Simulation summary

With hybrid DFT (HSE06), we obtain for MgZrCuZn [F-43m] a bulk modulus B of 94 GPa.
With hybrid DFT (HSE06), we obtain for BiAlO4 [I41md] a calculated smallest valence-to-conduction band separation at the same k-point of 1.32 eV.
When Bi (R-3m) is measured, a = 4.55, c = 11.85 Å (R-3m) and the density is 9.8 g/cm³ (A7, 293 K). Calculations on alpha-Bi with DFT (r2SCAN) yield a unit-cell edge length a of 4.535 Å, a c lattice constant of 12.36 Å, a density ρ of 9.457 g cm⁻³, a nearest-neighbor distance averaged over all atoms of 3.073 Å, a shortest Bi–neighbor distance in the first coordination shell of 3.073 Å and a longest Bi bond length in the first coordination shell of 3.629 Å.
With PET-OMAD-S (machine-learned potential), we obtain for MgSr2Sb2 [P-3m1] a frequency of the lowest Γ-point optical mode (negative values denote imaginary frequencies) of 58.77 cm⁻¹.
Calculations on a (110)-cut slab of NiFe (about 10 Å thick ({110} on the underlying cubic axes)) with HSE12s yield a magnetization M of 2.07 μB per atom.
Calculations on La2Rh5B4 [Fmmm] with DFT (r2SCAN) yield a 450 nm reflectance of 44 %, a 550 nm reflectance of 51 %, a 633 nm reflectance of 52 % and a 650 nm reflectance of 52 %.
With r²SCAN+U, we obtain for Cr2P3O10 [P21/m] a magnetization M of 0.00 μB per atom.
With DFT (r2SCAN), we obtain for the neutral O self-interstitial in K3ZrTa2O9 [P-3m1] (45-atom cell) a maximum atomic displacement in the host lattice of 0.660 Å.